Simulation summary

At the AM05 level, Hf2Ti2Cr3N7 (space group R3m) shows a DOS near E_F (about ±0.4 eV) of 0.344 states/eV per atom, a spin polarization near E_F of -14.50 % and a maximum spin magnetic moment on a single atom of 2.166 μB.
At the r2SCAN level, Sr4RuMnO8 (space group Cmmm) (remark: not the ground state; doubtful) shows a DOS near E_F (about ±0.4 eV) of 0.195 states/eV per atom and a spin polarization near E_F of -43.55 %.
According to HSE06, Al3B3Sb4As2 (space group P3m1) has a DOS near E_F (about ±0.4 eV) of 0.029 states/eV per atom.
According to PBEsol, Cu substituting for Al in NiAs-type AlAs (space group P63/mmc) (5.56% Cu) has a DOS near E_F (about ±0.4 eV) of 0.286 states/eV per atom.
According to HSE06, Pt3Mg2In (space group P4/mmm) has a DOS near E_F (about ±0.4 eV) of 0.231 states/eV per atom.
At the r2SCAN level, AuIn4Sb (space group R-3m) shows a DOS near E_F (about ±0.4 eV) of 0.398 states/eV per atom.
According to r2SCAN, a neutral Cr interstitial in Cr2Ta2C3 (space group P-1) (35-atom cell) has a DOS near E_F (about ±0.4 eV) of 0.501 states/eV per atom.
According to HSE06, Ta substituting for Ti (next to 4 Cu and 4 Ru) in Ti4Ru3Cu (space group Pmmm) (1 in 16) has a DOS near E_F (about ±0.4 eV) of 0.391 states/eV per atom.
At the HSE06 level, Pt2CuZn (space group R-3m) shows a DOS near E_F (about ±0.4 eV) of 0.376 states/eV per atom.
According to revTPSS, Mo3Co4Ni5 (space group P4/mmm) has a DOS near E_F (about ±0.4 eV) of 1.308 states/eV per atom.
At the r2SCAN+D3(BJ) level, GeSi5C6 (space group Cm) shows a DOS near E_F (about ±0.4 eV) of 0.072 states/eV per atom.
At the rMS-RPBEl level, Pt5SiBi (space group P4/mmm) (remark: doubtful: the average over energy may be far from the value at the Fermi level itself, and can even change the other way) shows a DOS near E_F (about ±0.4 eV) of 0.445 states/eV per atom.
At the optB88-vdW level, Nb2Pt3S6Se4 (space group P3m1) shows a DOS near E_F (about ±0.4 eV) of 0.309 states/eV per atom.
At the HSEsol level, NbMoC2 (space group P-6m2) shows a DOS near E_F (about ±0.4 eV) of 0.408 states/eV per atom.
According to PBEsol, ordered Al0.625In0.375 (space group Amm2) has a DOS near E_F (about ±0.4 eV) of 0.435 states/eV per atom.
According to r2SCAN, Cu2SnTe3 (space group Cm) (Cm order) has a DOS near E_F (about ±0.4 eV) of 0.352 states/eV per atom and a ΔE relative to the Imm2 configuration of 45.47 meV atom⁻¹.
According to PBEsol, a neutral Sb interstitial in BaIn4Sb2 (space group C2/m) (28-atom cell) has a DOS near E_F (about ±0.4 eV) of 0.370 states/eV per atom.
At the MS2 level, Au_{Ru} in RuRh2Ga3 (space group P-3m1) (25% Au-doped) shows a DOS near E_F (about ±0.4 eV) of 0.323 states/eV per atom.
According to r2SCAN, CoPt5Ni4 (space group P4/mmm) has a DOS near E_F (about ±0.4 eV) of 1.012 states/eV per atom, a spin polarization near E_F of -58.78 % and a maximum spin magnetic moment on a single atom of 2.138 μB.
At the vdW-DF-cx level, Mg_{Ag} in AgCu2AuSn2 (space group C2/c) (1/6 substitution) shows a DOS near E_F (about ±0.4 eV) of 0.335 states/eV per atom.
At the BEEF-vdW level, AuZnAl4 (space group I41/amd) (constrained to the NiZnAl4 lattice) shows a DOS near E_F (about ±0.4 eV) of 0.228 states/eV per atom.
At the HSE06 level, neutral Vac_{Zr} in YZr2Ga9 (space group P4/mmm) (supercell size: 24 atoms) (remark: doubtful) shows a DOS near E_F (about ±0.4 eV) of 0.310 states/eV per atom.
At the SOGGA level, Ta3WB4 (space group Cm) (Cm order) shows a DOS near E_F (about ±0.4 eV) of 0.283 states/eV per atom.
According to mBEEF, Ni substituting for Mn in Mn3Co (space group P63/mmc) (1 in 18) has a DOS near E_F (about ±0.4 eV) of 1.054 states/eV per atom.